{"formula": "Cd1 O3 Si1", "sg": "R-3", "xc": "r2SCAN meta-GGA", "total magnetic moment [μB per formula unit]": 0.00}
{"formula": "Co1 Cs3 S3", "sg": "C2/m", "xc": "DFT (PBEsol)", "total magnetic moment [μB per formula unit]": 0.00}
{"formula": "RaLaAuS3", "sg": "Cmcm", "xc": "r2SCAN+rVV10", "total magnetic moment [μB per formula unit]": 0.00}
{"formula": "L12 YIn3", "xc": "r2SCAN meta-GGA", "total magnetic moment [μB per formula unit]": 0.00}
{"formula": "Ag2 Au1 S6 V3", "sg": "P-62m", "xc": "r2SCAN meta-GGA", "total magnetic moment [μB per formula unit]": 0.00}
{"formula": "Ba3 Ca1 O12 Ti4", "sg": "Cm", "xc": "r2SCAN meta-GGA", "total magnetic moment [μB per formula unit]": 0.00}
{"formula": "As1 Pd1 Rh1", "sg": "P4/nmm", "xc": "r2SCAN meta-GGA", "total magnetic moment [μB per formula unit]": 0.00}
{"formula": "Ag1 Li1 O4 Rb4", "sg": "C2/m", "xc": "HSE06 hybrid DFT", "total magnetic moment [μB per formula unit]": 0.00}